DFT results

Within GGA-PBEsol, tetragonal CrO (P4$_{2}$/mmc, #131) is found to have a cell volume of 43.34 Å³ and a number of formula units Z of 2.
monoclinic Pt$_{3}$Ga$_{2}$Si$_{4}$ (C2/m, #12) was studied in r²SCAN, where its unit-cell volume (18 atoms) equals 293.2 Å³.
Within HSE, tetragonal CrFeIr$_{2}$ (I-4m2, #119) is found to have a cell volume (8 atoms) of 110.6 Å³.
Within HSE, tetragonal Al$_{3}$P$_{2}$Sb (P-4m2, #115) is found to have a conventional cell volume (Z = 2) of 278.0 Å³.
trigonal ZnSnSSe (P3m1, #156) was studied in DFT-LDA, where its unit cell volume (4 atoms) equals 95.03 Å³.
tetragonal TlInSe2 (I4/mcm) was studied in PET-OMAD-S (machine-learned potential), where its unit cell volume (16 atoms) equals 434.1 Å³.
In2Cu2Hf2Se5S (Pm) was studied in PET-OMat-S (machine-learned potential), where its unit-cell volume equals 293.1 Å³ and its number of atoms in the cell equals 12.
Within r2SCAN+rVV10, monoclinic CsSiHTeSe (Cm, #8) is found to have a cell volume of 304.3 Å³ and a number of formula units Z of 2.
tetragonal K$_{2}$CdI$_{2}$F$_{2}$ (I4/mmm, #139) was studied in vdW-DF-cx, where its unit cell volume (Z = 2) equals 372.3 Å³.
monoclinic Na$_{2}$HfBr$_{6}$ (C2/m, #12) was studied in r²SCAN, where its cell volume (Z = 2) equals 565.0 Å³.
orthorhombic TiTaN$_{3}$ (Pnma, #62) was studied in r²SCAN, where its volume of the unit cell equals 189.4 Å³ and its number of atoms in the cell equals 20.
rhombohedral Al$_{4}$C$_{3}$ (R-3m, #166) was studied in r²SCAN, where its unit cell volume (hexagonal axes, 21 atoms) equals 239.8 Å³.